DFT results

Ag<sub>2</sub>CdSiTe<sub>4</sub> (space group #121) was studied in HSE, where its conventional cell volume equals 507.0 Å³, its number of atoms in the cell equals 16 and its volume per atom equals 31.68 Å³.

Within GGA-PBEsol, Ag<sub>2</sub>HgGeS<sub>2</sub>Te<sub>2</sub> (space group #5) is found to have a unit cell volume of 420.0 Å³ and a number of formula units Z of 2.

Within DFT-LDA, Mo<sub>4</sub>S<sub>7</sub>Se (space group #6) is found to have a volume of the unit cell of 206.3 Å³ and a number of atoms in the cell of 12.

Within OFR2, Co<sub>4</sub>GaGe<sub>3</sub> (space group #146) is found to have a unit-cell volume (hexagonal axes, Z = 3) of 287.0 Å³.

Mn8FeGe (space group P4/n) was studied in r²SCAN, where its cell volume V equals 280.2 Å³ and its number of formula units Z equals 2.

Within GGA-PBEsol, InGaAlAs<sub>3</sub> (space group #156) is found to have a unit cell volume (Z = 1) of 147.3 Å³.

VMnIrNi (space group #47) was studied in GGA-PBEsol (remark: doubtful), where its unit-cell volume (4 atoms) equals 48.07 Å³ and its volume per atom equals 12.02 Å³.

Within GGA-PBE, Ti<sub>4</sub>SiPd (space group #187) is found to have a unit cell volume of 95.42 Å³, a number of formula units Z of 1 and a volume per atom of 15.90 Å³.

elemental iron (space group #225) was studied in r²SCAN (remark: doubtful), where its cell volume equals 39.70 Å³ and its number of atoms in the cell equals 4.

Within AM05, VNi2Al (space group Fm-3m) is found to have a cell volume V (Z = 4) of 188.2 Å³.

Within r2SCAN+U, Na<sub>2</sub>HgMoF<sub>4</sub> (space group #87) is found to have a cell volume of 302.7 Å³ and a number of atoms in the cell of 16.

Within GGA-PBEsol, MgLaPdSi<sub>2</sub> (space group #22) is found to have a unit cell volume (20 atoms) of 376.1 Å³.

Within vdW-DF2, TiSiTa<sub>2</sub>C<sub>4</sub> (space group #10) is found to have a volume of the conventional unit cell of 87.88 Å³, a number of atoms in the cell of 8 and a volume per atom of 10.98 Å³.

Mo<sub>5</sub>P<sub>3</sub> (space group #11) was studied in r2SCAN+rVV10, where its unit cell volume (16 atoms) equals 230.6 Å³.

Zr<sub>5</sub>CN<sub>4</sub> (space group #194) was studied in r²SCAN, where its unit-cell volume equals 245.8 Å³, its number of atoms in the cell equals 20 and its volume per atom equals 12.29 Å³.

Within BEEF-vdW, Pb3MgPtTe5 (space group R3m) is found to have a unit cell volume (hexagonal axes, 30 atoms) of 939.2 Å³.

Zr<sub>2</sub>Mo<sub>2</sub>Si (space group #12) was studied in r²SCAN, where its unit cell volume equals 884.5 Å³ and its number of formula units Z equals 10.

Al4P2AsSb (space group Amm2) was studied in GGA-PBE, where its volume of the conventional unit cell (16 atoms) equals 378.2 Å³.

Within r²SCAN, Cs<sub>8</sub>Mg<sub>3</sub>Hg(SeO<sub>4</sub>)<sub>8</sub>·24H<sub>2</sub>O (space group #2) is found to have a volume of the unit cell of 1555 Å³ and a number of atoms in the cell of 124.

Within r²SCAN, Zr<sub>2</sub>Co<sub>3</sub>Sb<sub>2</sub> (space group #115) is found to have a unit cell volume (Z = 1) of 118.0 Å³.

Within GGA-PBEsol, Ba<sub>2</sub>UCoO<sub>6</sub> (space group #225) is found to have a unit cell volume of 565.4 Å³ and a number of atoms in the cell of 40.

A-lanthanum(III) oxide was studied in GGA-PBEsol, where its unit-cell volume equals 79.80 Å³ and its number of atoms in the cell equals 5.

MgTi<sub>2</sub>H<sub>6</sub> (space group #164) was studied in GGA-PBE, where its unit cell volume equals 67.86 Å³ and its number of atoms in the cell equals 9.

Within PBE+D3(BJ), BiSb<sub>3</sub>Se<sub>3</sub>Te<sub>3</sub> (space group #8) is found to have a unit cell volume of 593.7 Å³ and a number of formula units Z of 2.

Co2SiO4 (space group Fd-3m) was studied in rigid-ion Morse (force field), where its unit cell volume equals 542.8 Å³ and its number of atoms in the cell equals 56.

Y3AsS3 (space group I4132) was studied in r²SCAN, where its cell volume (56 atoms) equals 1446 Å³ and its volume per atom equals 25.83 Å³.

Within r2SCAN+U, BaSr<sub>7</sub>Cu<sub>4</sub>(NO<sub>4</sub>)(AsO<sub>4</sub>)<sub>7</sub> (space group #6) is found to have a unit cell volume (Z = 1) of 794.6 Å³.

K<sub>3</sub>Pd<sub>2</sub>O<sub>4</sub> (space group #63) was studied in r²SCAN, where its volume of the conventional unit cell (Z = 4) equals 635.4 Å³ and its volume per atom equals 17.65 Å³.

PtAg3 (space group Pm-3m) was studied in PBEsol+SOC, where its unit-cell volume equals 64.31 Å³ and its number of formula units Z equals 1.

BaMg<sub>2</sub>I<sub>6</sub> (space group #162) was studied in r2SCAN+rVV10, where its unit cell volume (9 atoms) equals 366.5 Å³.

HfZrSSe<sub>2</sub>Te (space group #1) was studied in HSE06+D3(BJ), where its unit cell volume (12 atoms) equals 295.4 Å³.

Mg<sub>5</sub>ZnO<sub>6</sub> (space group #115) was studied in PET-OMAD-S (machine-learned potential), where its unit cell volume equals 174.7 Å³ and its number of formula units Z equals 1.